DFT results

| formula | space group | method | result |
|---|---|---|---|
| monoclinic Tl(HF)2(AsF6) | C2/m | r²SCAN | average partial charge on thallium by Bader partitioning 0.94 e; average partial charge on arsenic by Bader partitioning 3.26 e; average partial charge on hydrogen by Bader partitioning 0.75 e; average partial charge on fluorine by Bader partitioning -0.71 e |
| trigonal RbAlMo2O8 | P-3m1 | r²SCAN | average partial charge on rubidium by Bader partitioning 0.90 e; average partial charge on aluminum by Bader partitioning 2.62 e; average partial charge on molybdenum by Bader partitioning 2.75 e; average partial charge on oxygen by Bader partitioning -1.13 e |
| Yb4Mg3H14 | P-62m | r²SCAN | average partial charge on ytterbium by Bader partitioning 1.49 e; average partial charge on magnesium by Bader partitioning 1.67 e; average partial charge on hydrogen by Bader partitioning -0.78 e |
| tetragonal Ta3V4Sn | P4/mmm | r²SCAN | average partial charge on tantalum by Bader partitioning -0.15 e; average partial charge on vanadium by Bader partitioning 0.34 e; average partial charge on tin by Bader partitioning -0.91 e |
| orthorhombic SrCoAl2 | Cmcm | r²SCAN | average partial charge on strontium by Bader partitioning 1.30 e; average partial charge on cobalt by Bader partitioning -2.92 e; average partial charge on aluminum by Bader partitioning 0.81 e |
| orthorhombic CuInHfSe2S | Cmcm | r²SCAN | average partial charge on copper by Bader partitioning 0.39 e; average partial charge on indium by Bader partitioning 0.74 e; average partial charge on hafnium by Bader partitioning 2.10 e; average partial charge on selenium by Bader partitioning -1.04 e; average partial charge on sulfur by Bader partitioning -1.15 e |
| tetragonal MgPd6Au2 | P4_2/mnm | r²SCAN | average partial charge on magnesium by Bader partitioning 1.64 e; average partial charge on palladium by Bader partitioning -0.14 e; average partial charge on gold by Bader partitioning -0.41 e |
| hexagonal La(SH)3 | P6_3/m | r²SCAN | average partial charge on lanthanum by Bader partitioning 2.00 e; average partial charge on hydrogen by Bader partitioning -0.05 e; average partial charge on sulfur by Bader partitioning -0.61 e |
| hexagonal Y3Mg3NiPt2 | P-62m | r²SCAN | average partial charge on yttrium by Bader partitioning 1.62 e; average partial charge on magnesium by Bader partitioning 1.37 e; average partial charge on nickel by Bader partitioning -3.32 e; average partial charge on platinum by Bader partitioning -2.83 e |
| orthorhombic Tl3FeCl6 | Cmc2_1 | r2SCAN+U+rVV10 | average partial charge on thallium by Bader partitioning 0.75 e; average partial charge on iron by Bader partitioning 1.60 e; average partial charge on chlorine by Bader partitioning -0.64 e |
| Y2GaGe | P21/m | r²SCAN | average partial charge on yttrium by Bader partitioning 1.55 e; average partial charge on gallium by Bader partitioning -1.36 e; average partial charge on germanium by Bader partitioning -1.73 e |
| rhombohedral KLi2YI6 | R3 | r2SCAN+rVV10 | average partial charge on potassium by Bader partitioning 0.82 e; average partial charge on lithium by Bader partitioning 0.91 e; average partial charge on yttrium by Bader partitioning 1.99 e; average partial charge on iodine by Bader partitioning -0.77 e |
| orthorhombic Ca3Ag5Ga6 | Immm | r²SCAN | average partial charge on calcium by Bader partitioning 1.40 e; average partial charge on silver by Bader partitioning -0.65 e; average partial charge on gallium by Bader partitioning -0.16 e |
| orthorhombic BiCuNiSe3 | P2_12_12_1 | r²SCAN | average partial charge on bismuth by Bader partitioning 0.97 e; average partial charge on copper by Bader partitioning 0.43 e; average partial charge on nickel by Bader partitioning 0.34 e; average partial charge on selenium by Bader partitioning -0.58 e |
| Mn5Ge | Cmmm | r²SCAN | average partial charge on manganese by Bader partitioning 0.17 e; average partial charge on germanium by Bader partitioning -0.87 e |
| orthorhombic BaSrCuTe3 | Cmcm | r2SCAN+rVV10 | average partial charge on barium by Bader partitioning 1.40 e; average partial charge on strontium by Bader partitioning 1.46 e; average partial charge on copper by Bader partitioning 0.18 e; average partial charge on tellurium by Bader partitioning -1.01 e |
| triclinic C16H20MnN8O6 | P-1 | r2SCAN+rVV10 | average partial charge on manganese by Bader partitioning 1.60 e; average partial charge on carbon by Bader partitioning 0.38 e; average partial charge on oxygen by Bader partitioning -1.27 e; average partial charge on nitrogen by Bader partitioning -0.54 e; average partial charge on hydrogen by Bader partitioning 0.21 e |
| monoclinic Pd3Zn10 | Cm | r²SCAN | average partial charge on palladium by Bader partitioning -0.69 e; average partial charge on zinc by Bader partitioning 0.21 e |
| Li3Cu4SnO8 | C2/m | r²SCAN | average partial charge on lithium by Bader partitioning 0.91 e; average partial charge on copper by Bader partitioning 1.16 e; average partial charge on tin by Bader partitioning 2.51 e; average partial charge on oxygen by Bader partitioning -1.24 e |
| orthorhombic Ac2Ag2In | Cmmm | r²SCAN | average partial charge on actinium by Bader partitioning 1.49 e; average partial charge on silver by Bader partitioning -0.93 e; average partial charge on indium by Bader partitioning -1.12 e |
| triclinic C17H16N2S3 | P-1 | r2SCAN+rVV10 | average partial charge on carbon by Bader partitioning 0.07 e; average partial charge on hydrogen by Bader partitioning 0.06 e; average partial charge on nitrogen by Bader partitioning -1.28 e; average partial charge on sulfur by Bader partitioning 0.15 e |
| monoclinic Rh2Pd2Pt3 | C2/m | r²SCAN | average partial charge on rhodium by Bader partitioning 0.20 e; average partial charge on palladium by Bader partitioning 0.09 e; average partial charge on platinum by Bader partitioning -0.19 e |
| monoclinic C16H10Se4 | P2_1/c | r2SCAN+rVV10 | average partial charge on carbon by Bader partitioning -0.07 e; average partial charge on hydrogen by Bader partitioning 0.06 e; average partial charge on selenium by Bader partitioning 0.16 e |
| Na5TlSn3 | P21/c | r²SCAN | average partial charge on sodium by Bader partitioning 0.79 e; average partial charge on thallium by Bader partitioning -0.81 e; average partial charge on tin by Bader partitioning -1.05 e |
| tetragonal TmNi10Si2 | P4/nmm | r²SCAN | average partial charge on thulium by Bader partitioning 1.69 e; average partial charge on nickel by Bader partitioning -0.25 e; average partial charge on silicon by Bader partitioning 0.39 e |
| NpRhIr2B2 | Cmmm | r²SCAN | average partial charge on neptunium by Bader partitioning 1.47 e; average partial charge on rhodium by Bader partitioning -0.32 e; average partial charge on iridium by Bader partitioning -0.57 e; average partial charge on boron by Bader partitioning 0.00 e |
| La2Mg6In3 | P-62m | r²SCAN | average partial charge on lanthanum by Bader partitioning 1.38 e; average partial charge on magnesium by Bader partitioning 1.05 e; average partial charge on indium by Bader partitioning -2.82 e |
| orthorhombic C10H6Br2 | Pnma | r2SCAN+rVV10 | average partial charge on carbon by Bader partitioning -0.03 e; average partial charge on hydrogen by Bader partitioning 0.07 e; average partial charge on bromine by Bader partitioning -0.07 e |
| orthorhombic LaBO3 | Cmcm | r²SCAN | average partial charge on lanthanum by Bader partitioning 2.22 e; average partial charge on boron by Bader partitioning 2.43 e; average partial charge on oxygen by Bader partitioning -1.55 e |
| δ-CsSnI3 | - | r2SCAN+rVV10 | average partial charge on cesium by Bader partitioning 0.82 e; average partial charge on tin by Bader partitioning 0.98 e; average partial charge on iodine by Bader partitioning -0.60 e |
| monoclinic AgHgPS4 | Pc | r²SCAN | average partial charge on silver by Bader partitioning 0.46 e; average partial charge on mercury by Bader partitioning 0.60 e; average partial charge on phosphorus by Bader partitioning 1.48 e; average partial charge on sulfur by Bader partitioning -0.64 e |
| Pd12InGa3 | P4/mmm | r²SCAN | average partial charge on palladium by Bader partitioning -0.25 e; average partial charge on indium by Bader partitioning 0.85 e; average partial charge on gallium by Bader partitioning 0.70 e |